We ran r2SCAN+U on monoclinic ferric oxide in C2/c and found that its unit cell volume is 442.4 Å³ and its number of formula units Z is 8.
We ran SG4 on LaCsSeTe in R3m and found that its unit cell volume (hexagonal axes, Z = 3) is 457.2 Å³.
We ran HSE06 on trigonal Y$_{3}$C$_{2}$Cl in P-3m1 and found that its unit cell volume (6 atoms) is 112.8 Å³ and its volume per atom is 18.80 Å³.
We ran r2SCAN+rVV10 on monoclinic NH$_{4}$Cu$_{2}$F$_{5}$·NH$_{3}$ in Cc and found that its unit-cell volume is 574.7 Å³ and its number of formula units Z is 4.
When rhombohedral cesium germanium bromide is calculated with optB86b-vdW, the unit cell volume (hexagonal axes, 15 atoms) is 518.0 Å³.
When cubic Pd$_{3}$PtIn$_{4}$ in Im-3m is calculated with r2SCAN-L, the volume of the conventional unit cell is 285.9 Å³, the number of formula units Z is 2 and the volume per atom is 17.87 Å³.
We ran LDA on L12 Pt$_{3}$Ga and found that its unit cell volume (4 atoms) is 57.69 Å³.
When SnSi4C5 in I-4 is calculated with r2SCAN, the unit cell volume (20 atoms) is 225.6 Å³.
We ran LDA on Cd6Ga2N in Fm-3m and found that its conventional cell volume is 656.9 Å³ and its number of atoms in the cell is 36.
We ran PBEsol on trigonal La$_{3}$TiAl$_{2}$O$_{9}$ in P-3m1 and found that its volume of the unit cell (Z = 1) is 167.2 Å³ and its volume per atom is 11.15 Å³.
When CaC2 in Cmcm is calculated with r2SCAN, the cell volume (Z = 4) is 153.8 Å³.
We ran PBEsol on cubic CaCu$_{2}$In in Fm-3m and found that its unit cell volume is 285.8 Å³ and its number of formula units Z is 4.
We ran r2SCAN on tetragonal Ta$_{2}$PtNiCu$_{2}$Al$_{2}$ in P-4m2 and found that its cell volume V is 113.6 Å³, its number of atoms in the cell is 8 and its volume per atom is 14.20 Å³.
When orthorhombic copper(II) selenide is calculated with r2SCAN, the cell volume V is 470.9 Å³ and the number of atoms in the cell is 24.
When cubic MgLuPdAg in F-43m is calculated with r2SCAN, the volume of the conventional unit cell is 305.9 Å³, the number of formula units Z is 4 and the volume per atom is 19.12 Å³.
When Na4Ca5Mn2Te9 in C2/m is calculated with r2SCAN, the volume of the unit cell (Z = 2) is 1222 Å³ and the volume per atom is 30.55 Å³.
We ran SCAN on Sr2SeSO6 in Pm, #6 and found that its conventional cell volume is 146.3 Å³ and its number of formula units Z is 1.
We ran rigid-ion Morse (force field) on ordered inverse spinel magnesium orthotitanate and found that its unit cell volume (28 atoms) is 307.5 Å³.
When SrCaCu4Al2 in P-6m2 is calculated with r2SCAN, the unit cell volume is 161.5 Å³, the number of formula units Z is 1 and the volume per atom is 20.19 Å³.
We ran r2SCAN on monoclinic palladium selenate in C2/c and found that its cell volume is 368.4 Å³ and its number of formula units Z is 4.
We ran PBEsol on TaIrGe in F-43m and found that its cell volume V is 211.6 Å³ and its number of formula units Z is 4.
When monoclinic Sr$_{2}$UNpS$_{6}$ in P2$_{1}$/c is calculated with r2SCAN+rVV10, the unit cell volume is 522.8 Å³, the number of formula units Z is 2 and the volume per atom is 26.14 Å³.
We ran PET-OMat-S (machine-learned potential) on triclinic Pt$_{2}$IBr$_{3}$ in P1 and found that its conventional cell volume is 424.8 Å³ and its number of formula units Z is 2.
When cubic ScRhS in F-43m is calculated with r2SCAN, the cell volume V (Z = 4) is 205.9 Å³ and the volume per atom is 17.16 Å³.
When NaFeF4 in R-3 is calculated with r2SCAN, the volume of the unit cell (hexagonal axes, Z = 9) is 708.5 Å³.
We ran r2SCANh on LiNb6O12 in P21/c and found that its unit cell volume (38 atoms) is 428.3 Å³ and its volume per atom is 11.27 Å³.
When orthorhombic Fe$_{3}$Co$_{3}$Ni$_{2}$ in Pmmm is calculated with MEAM (force field), the volume of the unit cell is 90.57 Å³ and the number of formula units Z is 1.
We ran PBE on Ge2C in P-3m1 and found that its unit cell volume is 94.94 Å³, its number of atoms in the cell is 6 and its volume per atom is 15.82 Å³.
We ran BLYP on NaSc(SeO3)2 in Pnma, #62 and found that its unit cell volume is 627.2 Å³, its number of formula units Z is 4 and its volume per atom is 15.68 Å³.
When tetragonal LaTi$_{2}$Ni in P4/mmm is calculated with HSE06, the unit cell volume (4 atoms) is 75.30 Å³.
We ran r2SCAN on orthorhombic Ho$_{3}$Os in Pnma and found that its unit cell volume is 412.5 Å³ and its number of formula units Z is 4.
We ran PBEsol on monoclinic MgPbSSe in C2/m and found that its conventional cell volume (16 atoms) is 366.0 Å³ and its volume per atom is 22.87 Å³.